Calculated properties

compound; case; theory; lowest energy found relative to the nearest pair (charge +2, 3.08 Å apart) [eV]; lowest energy found relative to the nearest pair (charge +2, 3.64 Å apart) [eV]; lowest energy found relative to the nearest pair (charge +2, 4.37 Å apart) [eV]
w-aluminum nitride; S–Ti defect pair (S_{N}–Ti_{Al}); r2SCAN; -0.02; -0.06; -0.06